## cubic niobium cobalt carbide NbCo3C4 (space group Pm-3m)
PBEsol+DMFT results
electronic specific heat coefficient Cel/T: 8.256 mJ/(mol K²)

## trigonal nickel copper antimonide NiCuSb2 (space group P-3m1)
PBEsol+DMFT results
electronic specific heat coefficient Cel/T: 3.788 mJ/(mol K²)

## trigonal Co4Al3Ni3 intermetallic (space group P3m1)
PBEsol+DMFT results
electronic specific heat coefficient Cel/T: 79.31 mJ/(mol K²)

## trigonal tungsten molybdenum vanadium telluride W2MoVTe8 (space group P3m1)
PBEsol+DMFT results
electronic specific heat coefficient Cel/T: 20.66 mJ/(mol K²)

## tetragonal NbCo4Al5 intermetallic (space group P4/mmm)
PBEsol+DMFT results
electronic specific heat coefficient Cel/T: 12.31 mJ/(mol K²)

## cubic lithium nickel antimonide LiNi2Sb (space group Fm-3m)
PBEsol+DMFT results
electronic specific heat coefficient Cel/T: 6.660 mJ/(mol K²)

## trigonal palladium gold telluride Pd2AuTe6 (space group P-31m)
PBEsol+DMFT results
electronic specific heat coefficient Cel/T: 11.511 mJ/(mol K²)

## rhombohedral Sr2Rh3Zn intermetallic (space group R-3m), on the lattice of La2Rh3Zn
PBEsol+DMFT results
electronic specific heat coefficient Cel/T: 7.542 mJ/(mol K²)